When ordered Cd0.5Zn0.5S (Pmc2_1, #26) is calculated with r2SCAN meta-GGA (remark: signs depend on the cell's orientation), the SHG coefficient d33 is 13.9 pm/V, the SHG coefficient d32 is -6.54 pm/V and the SHG coefficient d31 is -4.81 pm/V.
When Sr4BiNTe (I4mm, #107) is calculated with r2SCAN meta-GGA (remark: signs depend on the cell's orientation), the SHG coefficient d31 is 14.4 pm/V and the SHG coefficient d33 is 13.4 pm/V.
When MgCdS2 (P3m1) is calculated with r2SCAN meta-GGA (remark: signs depend on the cell's orientation), the SHG coefficient d33 is -5.11 pm/V, the SHG coefficient d22 is -3.85 pm/V and the SHG coefficient d31 is 2.13 pm/V.
We ran r2SCAN meta-GGA on Ca5(BO3)3F (Cm, #8) (remark: signs depend on the cell's orientation) and found that its SHG coefficient d12 is 0.91 pm/V, its SHG coefficient d31 is -0.75 pm/V, its SHG coefficient d32 is 0.62 pm/V, its SHG coefficient d11 is -0.39 pm/V, its SHG coefficient d13 is -0.14 pm/V and its SHG coefficient d33 is -0.02 pm/V.
When Pb3ZrTi2O9 (Pmm2, #25) is calculated with r2SCAN meta-GGA (remark: signs depend on the cell's orientation), the SHG coefficient d31 is 15.1 pm/V, the SHG coefficient d32 is 13.7 pm/V and the SHG coefficient d33 is -1.11 pm/V.
We ran r2SCAN meta-GGA on ordered Mg0.5Cd0.5SiP2 (I-4, #82) (remark: signs depend on the cell's orientation) and found that its SHG coefficient d14 is 55.4 pm/V and its SHG coefficient d31 is 4.00 pm/V.
When ordered BeGe0.5Si0.5As2 (I-4, #82) is calculated with r2SCAN meta-GGA (remark: signs depend on the cell's orientation), the SHG coefficient d14 is 42.9 pm/V and the SHG coefficient d31 is -1.11 pm/V.
When Ta2W2O11 (C2, #5) is calculated with r2SCAN meta-GGA (remark: signs depend on the cell's orientation), the SHG coefficient d16 is -5.47 pm/V, the SHG coefficient d22 is 2.78 pm/V, the SHG coefficient d14 is 1.01 pm/V and the SHG coefficient d23 is 0.53 pm/V.
When MgCdTe2 (Pm) is calculated with r2SCAN meta-GGA (remark: signs depend on the cell's orientation), the SHG coefficient d33 is 29.4 pm/V, the SHG coefficient d12 is 18.6 pm/V, the SHG coefficient d32 is -17.2 pm/V, the SHG coefficient d11 is -7.31 pm/V, the SHG coefficient d31 is -6.59 pm/V and the SHG coefficient d13 is -0.27 pm/V.
We ran r2SCAN meta-GGA on Ag2AsOF5 (Imm2, #44) (remark: signs depend on the cell's orientation) and found that its SHG coefficient d33 is 1.95 pm/V, its SHG coefficient d31 is 0.34 pm/V and its SHG coefficient d32 is -0.31 pm/V.
We ran r2SCAN meta-GGA on CsDySiS4 (P212121) (remark: signs depend on the cell's orientation) and found that its SHG coefficient d14 is -0.71 pm/V.
We ran r2SCAN meta-GGA on TeS (P1, #1) (remark: signs depend on the cell's orientation) and found that its SHG coefficient d11 is 279 pm/V, its SHG coefficient d12 is -140 pm/V, its SHG coefficient d22 is -72.9 pm/V, its SHG coefficient d13 is 65.4 pm/V, its SHG coefficient d14 is 26.7 pm/V and its SHG coefficient d16 is -18.5 pm/V.
When AgCd2GaS4 (Pmn2_1, #31) is calculated with r2SCAN meta-GGA (remark: signs depend on the cell's orientation), the SHG coefficient d33 is -13.3 pm/V, the SHG coefficient d31 is 6.40 pm/V and the SHG coefficient d32 is 6.26 pm/V.
We ran r2SCAN meta-GGA on chalcopyrite magnesium germanium arsenide (remark: signs depend on the cell's orientation) and found that its SHG coefficient d14 is 127 pm/V.
When Cu3TaTeSe2S (Cm, #8) is calculated with r2SCAN meta-GGA (remark: signs depend on the cell's orientation), the SHG coefficient d31 is -12.5 pm/V, the SHG coefficient d32 is 10.1 pm/V, the SHG coefficient d12 is 9.32 pm/V, the SHG coefficient d13 is -5.55 pm/V, the SHG coefficient d33 is 3.41 pm/V and the SHG coefficient d11 is 0.28 pm/V.
We ran r2SCAN meta-GGA on TeSe (P1, #1) (remark: signs depend on the cell's orientation) and found that its SHG coefficient d33 is -3.16 pm/V, its SHG coefficient d32 is 2.88 pm/V, its SHG coefficient d31 is 2.25 pm/V and its SHG coefficient d23 is 2.21 pm/V.